Within GGA-PBE, BaHgSe₂ (space group Pmc2₁) is found to have a total spin moment of 0.00 μB per formula unit. Within r²SCAN, Al₁₁Li₉Ni₁₀Ti₁₀ (space group P-4m2) is found to have a net magnetic moment of 0.00 μB/formula unit.